Simulation summary

Calculations on SrGeO$_{3}$ (space group C2/c) (at 300 K) with r2SCAN yield an a-axis lattice thermal conductivity of a single 100 nm grain of 1.6 W/m·K, a lattice thermal conductivity κ$_{L}$ of an individual 100 nm crystallite along the b axis of 1.3 W/m·K and a c-axis lattice thermal conductivity of a single 100 nm grain of 2.3 W/m·K.
With r2SCAN with HSE06 band edges, we obtain for ZrSi2 on GaSb(001) (remark: this method failed a lab check: a barrier's change between two contacts on one III–V crystal; this method failed a lab check: a barrier's change between two nitrides or other such compounds on Si or Ge) a Schottky barrier height for electrons of 0.37 eV and a Schottky barrier height for holes of 0.17 eV.
With r2SCAN, we obtain for K3Y(BO3)2 (space group Pnnm) a κ$_{lat}$ along the a axis at 300 K from the phonon Boltzmann equation in r2SCAN of 0.81 W/m·K, a lattice thermal conductivity along the b axis at 300 K (BTE, r2SCAN) of 1.09 W/m·K, a lattice thermal conductivity κ$_{L}$ in the c direction at 300 K from the phonon BTE with the r2SCAN functional of 1.19 W/m·K, a mean free path above which phonons carry half of the heat at 300 K (Boltzmann transport, r²SCAN) of 1.3 nm, an isotopically pure average lattice thermal conductivity at 300 K (r2SCAN, BTE) of 1.04 W/m·K and a relative weight of four-phonon processes in the scattering of heat-conducting phonons at 300 K (r2SCAN Boltzmann transport) of 35.5 %.
With LDA, we obtain for TaPd2 (space group Cmcm) an enthalpy of formation of -0.47 eV/atom.